According to HSE06 hybrid DFT, a Ge antisite on the Se site in olivine-type Mg₂GeSe₄ (8d site (0.17, 0.52, 0.25)) has a transition level ε(3+/2+) measured from the VBM of 0.14 eV, a transition level ε(3+/2+) measured down from the CBM of 2.29 eV, a transition level ε(2+/0) measured from the VBM of 1.22 eV, a transition level ε(2+/0) measured down from the CBM of 1.21 eV, a transition level ε(0/1−) measured from the VBM of 1.96 eV and a transition level ε(0/1−) measured down from the CBM of 0.46 eV.

According to r2SCAN+rVV10 with HSE06 band edges, F on the O site in CsOH·3H₂O in P2₁/c (on the 4e position, fractional coordinates 0.3, 0.53, 0.11) has a transition level ε(1+/1−) measured from the VBM of 4.62 eV and a transition level ε(1+/1−) measured down from the CBM of 1.89 eV.

At the HSE06 hybrid DFT level, interstitial Se in Ba2SeS in R-3m shows a transition level ε(2+/0) measured from the VBM of 0.62 eV and a transition level ε(2+/0) measured down from the CBM of 2.28 eV.

At the PBE0 level, a defect pair of Ca on the Al site and a vacancy on the Al sublattice in wurtzite AlN in P6₃mc (remark: the host may rearrange around Ca_Al–v_Al(0); the host may rearrange around Ca_Al–v_Al(-1); Ca_Al–v_Al can rearrange into a lower defect) shows a transition level ε(0/1−) measured from the VBM of 2.46 eV.

According to HSE06 hybrid DFT, Ba on the Rb site in ordered Cs₀.₄Rb₀.₆Br in C2/m (at (0, 0, 0), Wyckoff 2a) has a transition level ε(1+/0) measured from the VBM of 4.99 eV and a transition level ε(1+/0) measured down from the CBM of 0.21 eV.

At the HSE06 hybrid DFT level, C on the As site in ZnSnAsP in I2₁2₁2₁ shows a transition level ε(0/1−) measured from the VBM of 0.02 eV and a transition level ε(0/1−) measured down from the CBM of 1.12 eV.

At the r2SCAN with HSE06 band edges level, Co on the Cu site in calcium copper nitride (CaCuN) in P4₂/mmc (remark: further charges may be stable) shows a transition level ε(1+/0) measured from the VBM of 0.55 eV and a transition level ε(1+/0) measured down from the CBM of 0.83 eV.

According to HSE06 hybrid DFT, a vacancy on the B sublattice in beta-CaB₄O₇ (Wyckoff position 4b at (0.25, 0.82, 0.02)) has a transition level ε(3+/2+) measured from the VBM of 0.56 eV, a transition level ε(3+/2+) measured down from the CBM of 8.03 eV, a transition level ε(2+/1+) measured from the VBM of 0.70 eV, a transition level ε(2+/1+) measured down from the CBM of 7.89 eV, a transition level ε(1+/1−) measured from the VBM of 1.75 eV and a transition level ε(1+/1−) measured down from the CBM of 6.84 eV.